Within WC, ordered Hf₀.₅Ti₀.₅Zn (space group Fm-3m) is found to have a unit-cell volume of 257.7 Å³, a number of atoms in the cell of 16 and a volume per atom of 16.11 Å³.

ZnCP₂ (space group I-42d) was studied in PET-OMAD-S (machine-learned potential), where its unit-cell volume (32 atoms) equals 748.5 Å³.

Ir5B4 (space group P63/mmc) was studied in PBEsol, where its unit-cell volume (18 atoms) equals 198.3 Å³ and its volume per atom equals 11.02 Å³.

Within HISS, LaScGa2 (space group P4/mmm) is found to have a unit-cell volume (Z = 1) of 90.04 Å³.

Within HSE06, MnCuBr₄ (space group I-4) is found to have a unit-cell volume (Z = 2) of 410.6 Å³ and a volume per atom of 34.22 Å³.

SrAgGa (space group Imm2) was studied in PBEsol, where its unit-cell volume (Z = 4) equals 281.5 Å³ and its volume per atom equals 23.45 Å³.

ZnHgCd₂Te₄ (space group P3m1) was studied in PET-MAD-S 1.6+D3(BJ) (machine-learned potential), where its unit-cell volume equals 263.3 Å³ and its number of atoms in the cell equals 8.

Ga₂B₃ (space group C2/m) was studied in r²SCAN, where its unit-cell volume (160 atoms) equals 1880 Å³.

Cu₃N (space group Pm-3m) was studied in PBEsol, where its unit-cell volume equals 53.56 Å³, its number of formula units Z equals 1 and its volume per atom equals 13.39 Å³.

rutile SnO₂ was studied in rigid-ion Morse (force field), where its unit-cell volume equals 71.81 Å³ and its number of formula units Z equals 2.

Within PBEsol, BaCdAsF (space group P4/nmm) is found to have a unit-cell volume of 181.6 Å³ and a number of atoms in the cell of 8.

Within PBEsol, IrLa₄SeS₂ (space group P2/m) is found to have a unit-cell volume of 206.0 Å³ and a number of formula units Z of 1.